Computed values

Task: estimate the DFT (PBEsol) result for Mg₂In₃GaO₈ (magnesium indium gallium oxide) (space group R3̄m) (ε_biax = -1.2% in the (112̄0) plane).
Answer: cell volume per atom 12.1 Å^3/atom

Task: estimate the r²SCAN+rVV10 result for Tl₅BrF₄ (space group C2/m).
Answer: effective mass of holes in a direction inclined at 5° to [101̄] 0.57 m_e, b-axis hole mass mh,b 0.84 m_e and effective mass of holes in a direction inclined at 19° to [101] 1.9 m_e

Q: What does DFT (r2SCAN) give for Cr₃Zn₂N (chromium zinc nitride) (space group P4₁32)?
A: The formation energy per atom is -0.27 eV per atom.

Task: estimate the DFT (r2SCAN) result for the O(1s) photoemission peak of GaAlO₃ (gallium aluminum oxide) (space group R32) (reference: IrO2, in space group 136).
Answer: BE relative to the VBM 528.51 eV, core-level shift (CLS) -1.49 eV, initial-state term of the binding energy shift ΔEB -3.74 eV and screening contribution to the core-level shift 2.25 eV

Task: estimate the DFT (r2SCAN) result for Na₂ErBiS₄ (sodium erbium bismuth sulfide) (space group P2/m).
Answer: electron density-of-states effective mass 0.79 m_e, effective density of states for electrons at T = 300 K 1.8e+19 cm^-3, energy offset of the second conduction band from the first 0.32 eV, hole mass 0.73 m_e, hole DOS mass mdh 1.1 m_e and effective density of states at the valence band edge at 300 K 2.9e+19 cm^-3

Task: estimate the DFT (r2SCAN) result for CaMg5S6 (space group C2/m).
Answer: Eg (r2SCAN, no SOC) 3.78 eV

Task: estimate the r²SCAN+rVV10 with HSE06 band edges result for orthorhombic iridium monosilicide (101) on orthorhombic dicesium trisulfide (110) (remark: this method failed a lab check: a barrier's change between two metals on one substrate).
Answer: Schottky barrier to the conduction band 1.62 eV and Schottky barrier to the valence band 0.79 eV

Task: estimate the DFT (r2SCAN) result for La₂CuSiN₄ (space group I4̄).
Answer: cell volume per atom 13.5 Å^3/atom

Q: What does r²SCAN shifted to the HSE06 gap give for Ba₃GeO₅ (space group R3m)?
A: The refractive index extrapolated to infinite wavelength is 1.82, the optical permittivity ε_opt is 3.30, the index of refraction at 589 nm is 1.85, the long-wavelength birefringence is 0.005, the birefringence Δn at 589 nm is 0.005 and the Vd is 38.
Experimentally, Ba3GeO5 (tetragonal) has a refractive index of 1.91 (at 589 nm, greatest principal value).

Task: estimate the r²SCAN + SOC result for conduction-band electrons in Sr₄BiAsO (space group I4mm).
Answer: Seebeck coefficient α for a doping density of 1e+18/cm³ at 900 K -514 uV/K, Seebeck coefficient α for a doping density of 1e+19/cm³ at 900 K -324 uV/K and Seebeck coefficient α for a doping density of 1e+20/cm³ at 900 K -157 uV/K

Q: What does r²SCAN+rVV10 with HSE06 band edges give for a selenium atom occupying a chlorine lattice site (SeCl) in AlICl₆ (space group P2₁) (site 2a: 0.31 0.71 0.47) (remark: further charges may be stable)?
A: The no. of unpaired electrons for defect charge 0 is 1 and the no. of unpaired electrons for defect charge -1 is 0.00.

Q: What does DFT (r2SCAN) give for YAlGe (yttrium aluminum germanide) (space group Cmcm)?
A: The spectral reflectance R(λ) at 450 nm is 53 %, the spectral reflectance R(λ) at 550 nm is 51 %, the spectral reflectance R(λ) at 633 nm is 54 % and the spectral reflectance R(λ) at 650 nm is 54 %.